First-principles data

r2SCAN+rVV10 and r2SCAN gives Cd2Zn2TeSe3 in C2 an elastic constant (C44) of 28.3 GPa, an elastic constant (C55) of 17.8 GPa, an elastic constant (C66) of 28.6 GPa, an elastic constant (C15) of -8.7 GPa, an elastic constant (C25) of 0.2 GPa and an elastic constant (C35) of 7.4 GPa.

r²SCAN gives orthorhombic GdAuAs2 in Pnma a log moment slope with log volume of 0.03 and a hydrostatic bulk modulus of 75.0 GPa.

r²SCAN gives B19 MoIr in Pmma a rms displacement at 298 K (Mo, a) of 0.055 Å, a rms displacement at 298 K (Mo, b) of 0.052 Å, a rms displacement at 298 K (Mo, c) of 0.049 Å, a rms displacement at 298 K (Ir, a) of 0.050 Å, a rms displacement at 298 K (Ir, b) of 0.045 Å and a rms displacement at 298 K (Ir, c) of 0.050 Å.

r2SCAN+SOC predicts that electrons in Cd2Zn2Te3Se in C2 has a Seebeck coefficient at 900 K (doping 1e+18 per cm³) of -357 μV/K, a Seebeck coefficient at 900 K (doping 1e+19 per cm³) of -176 μV/K and a Seebeck coefficient at 900 K (doping 1e+20 per cm³) of -71 μV/K.

r²SCAN predicts that La3GdO4Br4 in P4mm has a mean Bader charge (La) of 2.10 e, a mean Bader charge (Gd) of 2.14 e, a mean Bader charge (O) of -1.35 e and a mean Bader charge (Br) of -0.76 e.

HSE gives germanium on a lattice site neighboring nitrogen on a lattice site (Ge_{Si}–N_{Si}) in diamond cubic Si a net spin moment (charge +1) of 0 μB, a net spin moment (charge 0) of 1 μB and a net spin moment (charge -1) of 0 μB.

r2SCAN+rVV10 gives tetragonal In2Te5 in I4/m a shear modulus of 16.6 GPa, a Young's modulus of 39.6 GPa, a Poisson ratio of 0.20, a density of 5.97 g/cm³, a hydrostatic bulk modulus of 21.3 GPa and a universal anisotropy index of 0.44.

r²SCAN predicts that monoclinic Mg2PdGa6 in C2/m has a width of hyperbolic range of 0.00 eV and a mean interband ε2 from 800 to 2500 nm of 58.

r²SCAN gives rhombohedral Y3Rh2Ir7 in R-3m a unscreened plasma energy of free electrons of 3.37 eV, a plasmonic quality −ε1/ε2 at 633 nm of 0.27, a sunlight absorbed by an opaque piece of 34 %, a daylight through a 10 nm film of 15 %, a width of hyperbolic range of 0.00 eV and a mean interband ε2 from 800 to 2500 nm of 59.

linear response in r2SCAN gives orthorhombic Ti2GaGe3 in Amm2 an electron-phonon coupling λ of 0.22.

GGA-PBEsol gives tetragonal ZrAu2Ga in I4/mmm a lowest optical phonon at the zone centre (negative if imaginary) of 83.71 cm⁻¹.

DFT-LDA predicts that LiAuP2 in C2/m (remark: doubtful: the gap is so narrow that the bands may be crossed or inverted) has a computed band gap of 0.13 eV.

r²SCAN predicts that monoclinic Cu2ZrTe2S(20-1) surface in C2/m (TeS-terminated, with Zr beneath, from the bulk band edges) has a surface ionization energy of 4.50 eV.

r2SCAN+U predicts that monoclinic Sr2FePtO6 in P2_1/c has a states at the Fermi level per eV per atom of its element (Sr 4d) of 0.049, a states at the Fermi level per eV per atom of its element (Fe 3d) of 0.042, a states at the Fermi level per eV per atom of its element (Pt 5d) of 1.09 and a states at the Fermi level per eV per atom of its element (O 2p) of 0.32.

r2SCAN+U gives rhombohedral Sr9Ni7O21 in R-3c an energy above hull of 3 meV/atom and a density of 5.49 g/cm³.

r²SCAN gives trigonal CaYPd2P2 in P-3m1 a nearest neighbours (Pd–P) of 2.37 Å, a nearest neighbours (Y–P) of 3.03 Å and a nearest neighbours (Ca–Pd) of 3.11 Å.

BLYP predicts that rhombohedral MnSiO3 in R-3 has a largest spin moment on one atom of 4.431 μB.

r2SCAN+rVV10 gives β-Ga2O3 in C2/m a cohesive energy of 5.07 eV per atom. Measurements on it find a cohesive energy of 4.9031 eV per atom (β, monoclinic, 0 K).

r²SCAN predicts that tetragonal YGaAl2 in P4/mmm has a lattice constant a of 4.220 Å, a lattice constant c of 4.273 Å, a density of 4.639 g/cm³, a mean distance to the nearest neighbour of 2.984 Å and a mean distance from Ga to its 12 nearest neighbours of 2.997 Å.

r2SCAN+U predicts that Ag3Mn4ZrO12 in Im-3 has a unscreened plasma energy of free electrons of 2.58 eV, a sunlight absorbed by an opaque piece of 67 %, a daylight through a 10 nm film of 49 % and a mean interband ε2 from 800 to 2500 nm of 8.5.

r²SCAN predicts that tetragonal MnGaGe(111) surface in P4/nmm (GaGe-terminated, with 2 Mn beneath) has a work function of 4.31 eV.

HSE predicts that Pd2BiSb in P-6m2 has a computed band gap of 0.00 eV.

r²SCAN predicts that a neutral tungsten-site vacancy (V_{W}) in triclinic WO3 in P-1 (site 2i at 0.24 0.02 0.28, W-rich) has a formation energy of 13.69 eV.

r²SCAN gives hexagonal Sr7H12Cl2 in P-6 a mean phonon frequency (Sr) of 120 cm-1, a mean phonon frequency (H) of 827 cm-1 and a mean phonon frequency (Cl) of 145 cm-1.

r²SCAN gives orthorhombic Sr2ThO4 in Pbam a density of 6.56 g/cm³, an energy above competing phases of 28 meV/atom and a cohesive energy of 6.46 eV/atom.

RPA@r2SCAN predicts that trigonal BaAlSnH in P3m1 has a formation energy of -0.62 eV per atom.

GGA-PBEsol gives 3R-AgInO2 (-2% uniaxial strain along [11-20]) a lowest optical phonon at the zone centre (negative if imaginary) of 82.50 cm⁻¹.

HSE predicts that tetragonal P2O2Te in I4/mmm (remark: without LO-TO splitting) has a highest zone-center phonon frequency of 445 cm⁻¹.

r²SCAN gives K2PbF2Cl2 in I4/mmm a mean electron effective mass of 0.62 electron masses.

r²SCAN predicts that orthorhombic La2CuAu in Pmc2_1 has a reflectance (450 nm) of 46 %, a reflectance (550 nm) of 57 %, a reflectance (633 nm) of 63 % and a reflectance (650 nm) of 64 %.

DFT-LDA predicts that a sheet of W2MoS6 has an ionization potential of 6.05 eV.

r2SCAN shifted to the HSE06 gap predicts that ZnMnPa2O8 in C2 has a refractive index at 589 nm (at 20° from c) of 2.48, a refractive index at 589 nm (along b) of 2.48 and a refractive index at 589 nm (at 20° from a) of 2.57.